Simulation summary

LaNiSb (F-43m) by PET-OMAD-S (machine-learned potential) → min. optical phonon freq. at Γ (imag. as negative) 117.3 cm-1, coefficient of linear expansion at 300 K averaged over the three principal axes 14.05 ppm/K, heat-capacity-weighted average of the mode Grüneisen parameters at 300 K 1.996, heat capacity C$_{p}$ at 300 K 74.73 J/(mol K), entropy at 298.15 K 125.70 J/(mol K)
orthorhombic Ti$_{2}$F$_{3}$Br$_{3}$ (Amm2, orthorhombic) by PBEsol+DMFT → electronic specific-heat coefficient γ 20.920 mJ/(mol K²)